{"formula": "Hf2 La1 Ni1", "sg": "#123", "xc": "PET-OMat-S (machine-learned potential)", "lowest zone-center optical phonon frequency (negative if imaginary) [cm⁻¹]": 48.11}
{"formula": "Ti2ZnN MAX phase", "xc": "SOGGA", "lowest zone-center optical phonon frequency (negative if imaginary) [cm⁻¹]": 85.18}
{"formula": "Al2 F4 V1", "sg": "#139", "xc": "PBEsol", "lowest zone-center optical phonon frequency (negative if imaginary) [cm⁻¹]": 75.64}
{"formula": "Ag1 Cu1 S4 Sc2", "sg": "#121", "xc": "r²SCAN", "lowest zone-center optical phonon frequency (negative if imaginary) [cm⁻¹]": 34.22}